First-principles data

With DFT-r2SCAN, we obtain for Y6Ni2Te (space group Immm) an interband ε2 (0.5 eV) of 72, an interband ε2 (0.75 eV) of 48, an interband ε2 (1 eV) of 36, an interband ε2 (1.25 eV) of 24, an interband ε2 (1.5 eV) of 19 and an interband ε2 (2 eV) of 14. With DFT-r2SCAN, we obtain for Rh5GeB2 (space group Immm) an interband ε2 (3 eV) of 15 and an interband ε2 (5 eV) of 10. With DFT-r2SCAN, we obtain for Y3MgAg3In2 (space group Amm2) an interband ε2 (0.5 eV) of 55, an interband ε2 (0.75 eV) of 38, an interband ε2 (1 eV) of 28, an interband ε2 (1.25 eV) of 25, an interband ε2 (1.5 eV) of 22 and an interband ε2 (2 eV) of 17. With DFT-r2SCAN, we obtain for MgAu2Ga2 (space group P63/mmc) an interband ε2 (0.5 eV) of 85, an interband ε2 (0.75 eV) of 31, an interband ε2 (1 eV) of 16, an interband ε2 (1.25 eV) of 16, an interband ε2 (1.5 eV) of 20 and an interband ε2 (2 eV) of 15. Calculations on LaRhZnIn3 (space group Pmma) with DFT-r2SCAN yield an interband ε2 (0.5 eV) of 22, an interband ε2 (0.75 eV) of 19, an interband ε2 (1 eV) of 16, an interband ε2 (1.25 eV) of 27, an interband ε2 (1.5 eV) of 32 and an interband ε2 (2 eV) of 28. Calculations on MgCu7 (space group Fm-3m) with DFT-r2SCAN yield an interband ε2 (0.5 eV) of 32, an interband ε2 (0.75 eV) of 13, an interband ε2 (1 eV) of 7.1, an interband ε2 (1.25 eV) of 4.2, an interband ε2 (1.5 eV) of 2.6 and an interband ε2 (2 eV) of 5.4. Calculations on Tm2NiAs2 (space group P63/mmc) with DFT-r2SCAN yield an interband ε2 (0.5 eV) of 1.4, an interband ε2 (0.75 eV) of 7.0, an interband ε2 (1 eV) of 15, an interband ε2 (1.25 eV) of 20, an interband ε2 (1.5 eV) of 20 and an interband ε2 (2 eV) of 8.1. Calculations on Sr2YPtO6 (space group Fm-3m) with DFT-r2SCAN yield an interband ε2 (0.5 eV) of 1.5, an interband ε2 (0.75 eV) of 0.31, an interband ε2 (1 eV) of 0.13, an interband ε2 (1.25 eV) of 0.10, an interband ε2 (1.5 eV) of 0.28 and an interband ε2 (2 eV) of 1.2. With DFT-r2SCAN, we obtain for SrMgPd4Sb2 (space group R-3m) an interband ε2 (0.5 eV) of 21, an interband ε2 (0.75 eV) of 19, an interband ε2 (1 eV) of 18, an interband ε2 (1.25 eV) of 19, an interband ε2 (1.5 eV) of 17 and an interband ε2 (2 eV) of 16. Calculations on Zr3Zn4Sn2 (space group C2/m) with DFT-r2SCAN yield an interband ε2 (0.5 eV) of 52, an interband ε2 (0.75 eV) of 40, an interband ε2 (1 eV) of 32, an interband ε2 (1.25 eV) of 25, an interband ε2 (1.5 eV) of 23 and an interband ε2 (2 eV) of 18. Calculations on CuGe2SiP4 (space group I-42m) with DFT-r2SCAN yield an interband ε2 (0.5 eV) of 18, an interband ε2 (0.75 eV) of 17, an interband ε2 (1 eV) of 7.1, an interband ε2 (1.25 eV) of 2.5, an interband ε2 (1.5 eV) of 3.3 and an interband ε2 (2 eV) of 5.8. Calculations on CeZn2 (space group Imma) with DFT-r2SCAN yield an interband ε2 (3 eV) of 8.9 and an interband ε2 (5 eV) of 7.4. With DFT-r2SCAN, we obtain for Zr2NiPdAg2In2 (space group P-4m2) an interband ε2 (3 eV) of 13 and an interband ε2 (5 eV) of 11. With DFT-r2SCAN, we obtain for MgIrCuSn (space group F-43m) an interband ε2 (0.5 eV) of 41, an interband ε2 (0.75 eV) of 32, an interband ε2 (1 eV) of 11, an interband ε2 (1.25 eV) of 6.8, an interband ε2 (1.5 eV) of 4.4 and an interband ε2 (2 eV) of 7.0. With DFT-r2SCAN, we obtain for NbWMo6 (space group P4/mmm) an interband ε2 (3 eV) of 23 and an interband ε2 (5 eV) of 24. With DFT-r2SCAN, we obtain for La2Pd4AgZn3 (space group P-4m2) an interband ε2 (3 eV) of 10 and an interband ε2 (5 eV) of 4.5.